DFT results

At the LDA level, A15 V3Au (Pm-3n) (+2.4% (001) biaxial strain) (remark: doubtful: the average over energy may be far from the value at the Fermi level itself, and can even change the other way) shows a density of states within about 0.2 eV of the Fermi level of 1.772 states/eV per atom.
At the LDA level, the Sr-Ru-Ga compound SrRu2Ga2 (I4/mmm) shows a density of states within about 0.2 eV of the Fermi level of 0.974 states/eV per atom.
At the optB88-vdW level, the Mo-Ir-Ni compound MoIrNi (P21/m) shows a density of states within about 0.2 eV of the Fermi level of 0.758 states/eV per atom.
At the WC level, the Mn-Mo-Pt-Ni compound MnMoPtNi (Pmmm) (remark: doubtful) shows a density of states within about 0.2 eV of the Fermi level of 0.846 states/eV per atom, a mean Fermi velocity of 2.602 10⁵ m/s, a spin polarisation near the Fermi level of -23.40 % and a largest spin moment on one atom of 2.466 μB.
According to r²SCAN, Ta2AsP (Imm2) has a density of states within about 0.2 eV of the Fermi level of 0.121 states/eV per atom, a Drude plasma energy (mean over directions) of 1.570 eV and a resistivity times mean free path, ρλ (mean over directions) of 107.1 10⁻¹⁶ Ω m².
At the HSE level, the Ce-Ir-Sn compound CeIr2Sn2 (P4/nmm) shows a density of states within about 0.2 eV of the Fermi level of 0.420 states/eV per atom, a spin polarisation near the Fermi level of -1.25 % and a largest spin moment on one atom of 1.005 μB.
According to GGA-PBEsol, the strontium europium iridium germanide SrEuIr4Ge4 (Cmmm) has a density of states within about 0.2 eV of the Fermi level of 0.622 states/eV per atom, a spin polarisation near the Fermi level of 55.67 %, a shear modulus (Hill average) of 77.15 GPa, a Young's modulus (Hill average) of 191.6 GPa, a largest spin moment on one atom of 6.722 μB and a Poisson's ratio (Hill average) of 0.242.
According to r2SCAN+SOC, the W-Ti compound W2Ti (Cmcm) has a density of states within about 0.2 eV of the Fermi level of 0.853 states/eV per atom.